First-principles data

Crystal  Space group  Method  Local magnetic moment on Fe [Bohr magnetons]  Local magnetic moment on Ni [Bohr magnetons]  Local magnetic moment on Rh [Bohr magnetons]
Fe-Ni-Rh compound FeNi2Rh  P4/mmm  r2SCAN meta-GGA  3.27  0.88  0.78